| compound | space group | case | method | remark | result |
|---|---|---|---|---|---|
| NpH3CPO5 | P-1 | - | r²SCAN+rVV10 | - | max. atomic-sphere spin moment ms 0.77 μB |
| C13H12N2O4 | No. 4 | - | r²SCAN+rVV10 | - | formation energy relative to the convex hull 267 meV/atom; atomisation energy per atom 5.04 eV atom⁻¹; density 1.54 g/cm3 |
| alpha-Mn-type Zr5Re24 | - | - | r²SCAN | metallic, and in good metals electrons carry most of the heat | ratio of bulk to shear moduli (K/G) 3.01; speed of longitudinal sound waves 5.07 km/s; transverse elastic wave velocity vt 2.43 km/s; Debye sound velocity vD 2.74 km/s; T_Debye 324 K; minimum lattice contribution to the thermal conductivity 0.87 W m⁻¹ K⁻¹ |
| Mg3Ti2O7 | Cmc21 | - | r²SCAN | - | bulk modulus B 170 GPa |
| La2Rh5P2 | No. 123 | - | r²SCAN | - | V/N 17.6 Å³/atom |
| Rb3SbTe3 | No. 160 | on the lattice of Cs3SbTe3 | PBEsol | - | lowest optical phonon frequency at Γ (imaginary shown as negative) 36.87 cm^-1 |
| Ag4Au4Ge | No. 139 | - | r²SCAN | - | number of 4p electrons per germanium atom in filled states 3.1; Ge 4p-band center vs. EF (occupied states) -3.64 eV |
| Ni2PtSe6 | C2/m | - | r²SCAN+rVV10 | - | real permittivity ε′ at 633 nm -0.58; ε2 at 633 nm 23 |
| β-Ta2N (10-10) on top of hexagonal AlN (11-20) | - | - | r²SCAN+rVV10 | this method failed a lab check: work of separation | separation work 3.77 J/m^2 |
| nickel titanate | No. 161 | - | r²SCAN+U | - | electron effective mass 3.50 m_e |
| CsCo(SO4)2 | No. 2 | - | r²SCAN+U | - | elastic tensor component C24 -3.0 GPa; elastic tensor component C25 -1.6 GPa; elastic tensor component C26 2.8 GPa; elastic tensor component C34 -0.9 GPa; elastic tensor component C35 -0.2 GPa; elastic tensor component C36 0.1 GPa |
| (100)-oriented LaSiAsP2 surface | No. 33 | - | r²SCAN | - | surface energy per unit area 0.65 J/m^2 |
| SrEuSi2N4 | No. 82 | - | r²SCAN | - | number of 5d electrons per europium atom in filled states 1.0; occupied Eu 5d band center relative to the valence band maximum -4.34 eV; number of 4f electrons per europium atom in filled states 7.0; occupied Eu 4f band center relative to the valence band maximum -0.12 eV; number of 3p electrons per silicon atom in filled states 1.2; occupied Si 3p band center relative to the valence band maximum -6.59 eV |
| ScCrTe4 | No. 74 | - | r²SCAN+rVV10 | - | formation energy from the elements -0.67 eV atom⁻¹ |
| LaPdSbO6 | No. 149 | - | r²SCAN shifted to the HSE06 gap | - | refractive index at 589 nm (E ⊥ c) 2.29; refractive index n in the crystallographic c direction at λ = 589 nm 2.15 |
| Ti2GeO6 | P42/mnm | - | r²SCAN | - | calculated E_gap 1.77 eV |
| CaCr2As2 | No. 139 | - | r²SCAN | - | bulk modulus B 62 GPa |
| CeFeSi-type GdTiGe | - | - | r²SCAN | - | electric field gradient (EFG) Vzz at gadolinium nuclei -5.10 ×10²¹ V/m²; Gd-site field-gradient asymmetry parameter 0.00; absolute value of the nuclear quadrupole coupling constant of gadolinium 157 MHz; highest-frequency Gd NQR line 78.4 MHz; electric field gradient (EFG) Vzz at titanium nuclei -0.62 ×10²¹ V/m²; Ti-site field-gradient asymmetry parameter 0.12 |
| Ba2Cu2HfS5 | No. 12 | - | HSE06 | - | calculated direct band gap 1.33 eV; bandgap calculated with spin–orbit coupling (SOC) 1.07 eV; calculated minimum direct band gap with spin-orbit coupling 1.33 eV |
| Ti2TaW3 | Cmmm | - | PET-OMAD-S (machine-learned potential) | - | isotropic shear modulus μ (Hill approximation) 36.55 GPa; Young's modulus (Voigt–Reuss–Hill average) 103.2 GPa; Poisson's ratio from the Hill-averaged bulk and shear moduli 0.412; longitudinal wave velocity of the polycrystalline aggregate 4.114 km/s; S-wave velocity of the polycrystalline material 1.591 km/s; Debye temperature (elastic) 213.7 K |
| YMgScS4 | No. 74 | hole-type charge carriers | HSE06 + SOC | - | thermopower at 300 K for a doping level of 1e+18 cm⁻³ 557 uV/K; thermopower at 300 K for a doping level of 1e+19 cm⁻³ 362 uV/K; thermopower at 300 K for a doping level of 1e+20 cm⁻³ 187 uV/K; thermopower at 300 K for a doping level of 1e+21 cm⁻³ 75 uV/K |
| LaEuTe4 | P4mm | - | r²SCAN+rVV10 | - | shortest Te–Te bond length 3.16 angstrom; first-neighbor distance r(Eu–Te) 3.26 angstrom; first-neighbor distance r(La–Te) 3.26 angstrom |
| zinc pyroarsenate | No. 15 | arsenic-on-zinc antisite defect, site 8f at 0.02 0.19 0.04, in the growth that favours it most | r²SCAN with HSE06 band edges | further charges may be stable | energy of defect formation with the Fermi level at the gap centre 0.79 eV |
| Al2PuCl8 | No. 15 | - | r²SCAN+rVV10 | - | calculated direct band gap 0.72 eV; bandgap calculated with spin–orbit coupling (SOC) 0.48 eV |
| brannerite-type MgV2O6 | C2/m | - | r²SCAN | - | conduction-band effective mass along b 1.8 m_e; conduction-band effective mass 6° off the bc-plane normal 4.9 m_e; me* (6° from [001]) 17 m_e |
| CaZn5Ga2 | No. 71 | - | r²SCAN | - | interband imaginary permittivity ε″ at 0.5 eV 28; interband imaginary permittivity ε″ at 0.75 eV 33; interband imaginary permittivity ε″ at 1 eV 35; interband imaginary permittivity ε″ at 1.25 eV 30; interband imaginary permittivity ε″ at 1.5 eV 24; interband imaginary permittivity ε″ at 2 eV 22 |
| Li6Ti2O7 | No. 2 | - | r²SCAN shifted to the HSE06 gap | - | direct-transition absorption onset at α = 1 × 10⁴ cm⁻¹ 5.08 eV; calculated E_onset − Eg 0.19 eV; direct-transition absorption onset at α = 10 × 10⁴ cm⁻¹ 5.22 eV; linear absorption coefficient (direct transitions, 589 nm) 0.00 per μm; ideal solar cell efficiency for a 0.5 μm thick absorber with direct absorption only 0.0 % |
| C9H13N3O4 | No. 2 | - | r²SCAN+rVV10 | - | formation energy relative to the convex hull 128 meV/atom; atomisation energy per atom 4.75 eV atom⁻¹; density 1.51 g/cm3 |
| uranyl selenite | No. 11 | hole-type charge carriers | HSE06 + SOC | - | maximum power factor divided by relaxation time at 300 K 8.6 ×10¹⁰ W/(m K² s); maximum power factor divided by relaxation time at 600 K 17 ×10¹⁰ W/(m K² s); maximum power factor divided by relaxation time at 900 K 24 ×10¹⁰ W/(m K² s) |
| CdHg4S2Se3 | Imm2 | - | LDA | - | formation energy from the elements -0.29 eV atom⁻¹ |
| Ta3SiTe6 | No. 62 | - | r²SCAN+rVV10 | - | elastic tensor component C44 12.3 GPa; elastic tensor component C55 54.1 GPa; elastic tensor component C66 11.4 GPa |
| Zr4Fe2In5 | P2/m | - | r²SCAN | - | mean Bader basin volume V_Bader of Zr 16.1 Å³; mean Bader basin volume V_Bader of Fe 17.2 Å³; mean Bader basin volume V_Bader of In 25.5 Å³ |